Simulation summary

[r2SCAN+rVV10 with HSE06 band edges] ZnAlSbTe in R3m, antisite Te on the Sb sublattice, under the most favorable growth conditions for the defect: E_f(q = +1, E_F = E_VBM) = -0.50 eV, E_f(q = 0, E_F = E_VBM) = 1.53 eV, E_f(q = -1, E_F = E_VBM) = 2.99 eV
[r2SCAN with HSE06 band edges] Ca3TeO6 (tricalcium tellurate) in P2_1/c, Li substitutional on Ca, under growth conditions most conducive to the defect, on the 2a site at (0, 0, 0) (remark: further charges may be stable): E_f(q = +1, E_F = E_VBM) = 1.72 eV, E_f(q = 0, E_F = E_VBM) = 1.48 eV, E_f(q = -1, E_F = E_VBM) = 2.72 eV
[r2SCAN with HSE06 band edges] beta-bismuth tetratitanate, O vacancy, 4i site, fractional coordinates 0.06, 0, 0.67, growth regime where this defect forms most readily (remark: further charges may be stable; By its imaginary polar vibration the perfect crystal would distort at 0 K, and these numbers are for the undistorted form): E_f(q = +2, E_F = E_VBM) = -3.50 eV, E_f(q = +1, E_F = E_VBM) = -0.38 eV, E_f(q = 0, E_F = E_VBM) = 2.27 eV
[r2SCAN+rVV10 with HSE06 band edges] 3R-tungsten(IV) selenide, W vacancy, under the most favorable growth conditions for the defect (remark: further charges may be stable): E_f(q = -4, E_F = E_VBM) = 8.00 eV
[r2SCAN+rVV10 with HSE06 band edges] Rb2(OH)Br in P2_1/m, Rb vacancy, Wyckoff position 2e (0.21, 0.25, 0.38), at the chemical potential limit most favorable to the defect (remark: further charges may be stable): E_f(q = 0, E_F = E_VBM) = 1.67 eV, E_f(q = -1, E_F = E_VBM) = 3.62 eV
[r2SCAN with HSE06 band edges] Cu2HgSiSe4 in Pmn21, Si vacancy, in the growth that favours it most (remark: further charges may be stable): E_f(q = +2, E_F = E_VBM) = 1.89 eV, E_f(q = +1, E_F = E_VBM) = 2.41 eV, E_f(q = 0, E_F = E_VBM) = 2.29 eV, E_f(q = -1, E_F = E_VBM) = 3.17 eV, E_f(q = -3, E_F = E_VBM) = 4.61 eV, E_f(q = -4, E_F = E_VBM) = 6.19 eV
[r2SCAN+rVV10 with HSE06 band edges] Ag2SnTe2S in Cmc21, Ag on Sn's site, in the growth that favours it most (remark: further charges may be stable): E_f(q = 0, E_F = E_VBM) = 1.54 eV, E_f(q = -1, E_F = E_VBM) = 1.57 eV, E_f(q = -2, E_F = E_VBM) = 1.94 eV, E_f(q = -3, E_F = E_VBM) = 3.04 eV
[r2SCAN with HSE06 band edges] YScO3 (yttrium orthoscandate) in Pnma, N substitutional on O, 8d (0.19, 0.57, 0.69), at the defect's most favourable chemical potentials (remark: further charges may be stable): E_f(q = +3, E_F = E_VBM) = -2.00 eV, E_f(q = +2, E_F = E_VBM) = -1.05 eV, E_f(q = 0, E_F = E_VBM) = 2.36 eV, E_f(q = -1, E_F = E_VBM) = 4.45 eV
[r2SCAN+rVV10 with HSE06 band edges] SrZn2Sb2 in P-3m1, antisite Sb on the Zn sublattice, under the most favorable growth conditions for the defect (remark: further charges may be stable): E_f(q = +1, E_F = E_VBM) = 1.48 eV
[r2SCAN+rVV10 with HSE06 band edges] AgMg2AlTe4 in I-42m, F substitutional on Te, under the most favorable growth conditions for the defect: E_f(q = +1, E_F = E_VBM) = 0.97 eV, E_f(q = 0, E_F = E_VBM) = 2.69 eV, E_f(q = -1, E_F = E_VBM) = 3.78 eV, E_f(q = -2, E_F = E_VBM) = 6.76 eV, E_f(q = -3, E_F = E_VBM) = 10.00 eV
[r2SCAN with HSE06 band edges] sphene (calcium titanosilicate) in C2/c, Pr substitutional on Ca, under the most favorable growth conditions for the defect (remark: further charges may be stable): E_f(q = +1, E_F = E_VBM) = -4.18 eV
[r2SCAN+rVV10 with HSE06 band edges] stannite Cu2HgSiTe4, Hg vacancy, under the most favorable growth conditions for the defect: E_f(q = 0, E_F = E_VBM) = 1.36 eV, E_f(q = -1, E_F = E_VBM) = 1.38 eV, E_f(q = -2, E_F = E_VBM) = 1.48 eV